formula & symmetry & functional & result & experiment \\
\hline
ZnMn$_{4}$Se$_{8}$ & F-43m & DFT (r2SCAN) & E above hull 22 meV/atom; cohesive energy of the solid 3.38 eV per atom; N(E$_{F}$) 0.34 per eV per atom; bare electronic specific heat coefficient γ 10.4 mJ/(mol K²); theoretical density 5.35 g cm⁻³ & - \\
La$_{2}$Pt$_{2}$Cu & C2/m & DFT (r2SCAN) & E above hull 64 meV/atom; cohesive energy of the solid 5.58 eV per atom; N(E$_{F}$) 0.53 per eV per atom; bare electronic specific heat coefficient γ 6.30 mJ/(mol K²); theoretical density 10.47 g cm⁻³; E$_{form}$ (SOC) -0.928 eV per atom & - \\
CrNiAl$_{12}$ & Amm2 & DFT (r2SCAN) & E above hull 56 meV/atom; cohesive energy of the solid 3.78 eV per atom; N(E$_{F}$) 0.30 per eV per atom; bare electronic specific heat coefficient γ 9.8 mJ/(mol K²); theoretical density 3.41 g cm⁻³ & - \\
Ta$_{2}$MoPd & P4/mmm & DFT (r2SCAN) & E above hull 84 meV/atom; cohesive energy of the solid 6.61 eV per atom; N(E$_{F}$) 0.80 per eV per atom; bare electronic specific heat coefficient γ 7.52 mJ/(mol K²); theoretical density 14.12 g cm⁻³; E$_{form}$ (SOC) -0.207 eV per atom & - \\
Ca$_{2}$Ga$_{2}$Ge & C2/m & DFT (r2SCAN) & E above hull 131 meV/atom; cohesive energy of the solid 3.29 eV per atom; N(E$_{F}$) 0.27 per eV per atom; bare electronic specific heat coefficient γ 3.20 mJ/(mol K²); theoretical density 4.23 g cm⁻³ & - \\
Sc$_{5}$Rh$_{6}$Al & Immm & DFT (r2SCAN) & E above hull 18 meV/atom; cohesive energy of the solid 5.78 eV per atom; N(E$_{F}$) 0.21 per eV per atom; bare electronic specific heat coefficient γ 6.0 mJ/(mol K²); theoretical density 7.54 g cm⁻³ & - \\
Au$_{2}$Sn$_{2}$Bi & P4/mbm & DFT (r2SCAN) & E above hull 155 meV/atom; cohesive energy of the solid 3.08 eV per atom; N(E$_{F}$) 0.43 per eV per atom; bare electronic specific heat coefficient γ 5.10 mJ/(mol K²); theoretical density 11.7 g cm⁻³; E$_{form}$ (SOC) 0.068 eV per atom & - \\
Y$_{2}$Te$_{5}$ & Cmcm & r²SCAN+rVV10 & E above hull 12 meV/atom; cohesive energy of the solid 4.24 eV per atom; N(E$_{F}$) 0.16 per eV per atom; bare electronic specific heat coefficient γ 2.59 mJ/(mol K²); theoretical density 6.55 g cm⁻³; E$_{form}$ (SOC) -1.206 eV per atom & - \\
Y6Mg23Se & Fm-3m & DFT (r2SCAN) & E above hull 0.0 meV/atom; cohesive energy of the solid 2.44 eV per atom; N(E$_{F}$) 0.60 per eV per atom; bare electronic specific heat coefficient γ 42.0 mJ/(mol K²); theoretical density 2.68 g cm⁻³ & - \\
MgAl3Ge3 & R-3 & DFT (r2SCAN) & E above hull 58 meV/atom; cohesive energy of the solid 3.48 eV per atom; N(E$_{F}$) 0.26 per eV per atom; bare electronic specific heat coefficient γ 4.27 mJ/(mol K²); theoretical density 3.68 g cm⁻³ & - \\
Ga & C2/m & DFT (r2SCAN) & E above hull 87 meV/atom; cohesive energy of the solid 2.75 eV per atom; N(E$_{F}$) 0.33 per eV per atom; bare electronic specific heat coefficient γ 0.79 mJ/(mol K²); theoretical density 6.39 g cm⁻³ & Ga (Cmce): cohesive energy = 276 kJ/mol (heat of atomization), Sommerfeld coefficient = 0.596 mJ/(mol K²); Ga (orthorhombic, Cmce): density = 5.904 g/cm³ (302.8 K, solid) \\
CrMoN$_{2}$ & P6$_{3}$/mmc & DFT (r2SCAN) & E above hull 66 meV/atom; cohesive energy of the solid 5.31 eV per atom; N(E$_{F}$) 0.35 per eV per atom; bare electronic specific heat coefficient γ 3.36 mJ/(mol K²); theoretical density 7.67 g cm⁻³ & - \\
ScZr$_{7}$ & Fm-3m & DFT (r2SCAN) & E above hull 88 meV/atom; cohesive energy of the solid 5.41 eV per atom; N(E$_{F}$) 1.43 per eV per atom; bare electronic specific heat coefficient γ 26.96 mJ/(mol K²); theoretical density 6.07 g cm⁻³ & - \\
Sc6CrSb2 & P-62m & DFT (r2SCAN) & E above hull 7 meV/atom; cohesive energy of the solid 4.23 eV per atom; N(E$_{F}$) 0.28 per eV per atom; bare electronic specific heat coefficient γ 5.94 mJ/(mol K²); theoretical density 4.54 g cm⁻³; E$_{form}$ (SOC) -0.591 eV per atom & - \\
W$_{2}$Co$_{3}$Rh$_{3}$ & Pm & DFT (r2SCAN) & E above hull 63 meV/atom; cohesive energy of the solid 5.89 eV per atom; N(E$_{F}$) 0.56 per eV per atom; bare electronic specific heat coefficient γ 10.48 mJ/(mol K²); theoretical density 13.64 g cm⁻³; E$_{form}$ (SOC) -0.078 eV per atom & - \\
Nb$_{10}$Ge$_{6}$C & P-31m & DFT (r2SCAN) & E above hull 0.0 meV/atom; cohesive energy of the solid 6.21 eV per atom; N(E$_{F}$) 0.54 per eV per atom; bare electronic specific heat coefficient γ 21.8 mJ/(mol K²); theoretical density 8.44 g cm⁻³ & - \\
Nb$_{5}$Mo$_{4}$Cr & P4/mmm & DFT (r2SCAN) & E above hull 57 meV/atom; cohesive energy of the solid 5.87 eV per atom; N(E$_{F}$) 0.70 per eV per atom; bare electronic specific heat coefficient γ 16.5 mJ/(mol K²); theoretical density 9.15 g cm⁻³ & - \\
VW$_{6}$Mo$_{5}$ & Immm & DFT (r2SCAN) & E above hull 7 meV/atom; cohesive energy of the solid 6.76 eV per atom; N(E$_{F}$) 0.44 per eV per atom; bare electronic specific heat coefficient γ 12.5 mJ/(mol K²); theoretical density 14.53 g cm⁻³; E$_{form}$ (SOC) -0.032 eV per atom & - \\
Cs$_{2}$P & P-1 & r²SCAN+rVV10 & E above hull 81 meV/atom; cohesive energy of the solid 2.07 eV per atom; N(E$_{F}$) 0.68 per eV per atom; bare electronic specific heat coefficient γ 4.83 mJ/(mol K²); theoretical density 3.06 g cm⁻³ & - \\
HfCr6P4 & P-6m2 & DFT (r2SCAN) & E above hull 32 meV/atom; cohesive energy of the solid 4.27 eV per atom; N(E$_{F}$) 0.43 per eV per atom; bare electronic specific heat coefficient γ 11.1 mJ/(mol K²); theoretical density 6.98 g cm⁻³; E$_{form}$ (SOC) -0.561 eV per atom & - \\
Ca$_{5}$Ni$_{3}$ & I4/mcm & DFT (r2SCAN) & E above hull 93 meV/atom; cohesive energy of the solid 3.05 eV per atom; N(E$_{F}$) 0.61 per eV per atom; bare electronic specific heat coefficient γ 11.44 mJ/(mol K²); theoretical density 3.17 g cm⁻³ & - \\
Na$_{4}$FeRhO$_{6}$ & C2 & r²SCAN+U & E above hull 15 meV/atom; N(E$_{F}$) 0.17 per eV per atom; bare electronic specific heat coefficient γ 4.7 mJ/(mol K²); theoretical density 4.36 g cm⁻³ & - \\
CaMg$_{4}$Si$_{2}$ & P4$_{2}$/mnm & DFT (r2SCAN) & E above hull 66 meV/atom; cohesive energy of the solid 2.85 eV per atom; N(E$_{F}$) 0.31 per eV per atom; bare electronic specific heat coefficient γ 5.18 mJ/(mol K²); theoretical density 2.12 g cm⁻³ & - \\
CrRh$_{3}$ & Pm-3m & DFT (r2SCAN) & E above hull 0.0 meV/atom; cohesive energy of the solid 5.11 eV per atom; N(E$_{F}$) 0.95 per eV per atom; bare electronic specific heat coefficient γ 8.92 mJ/(mol K²); theoretical density 11.05 g cm⁻³ & - \\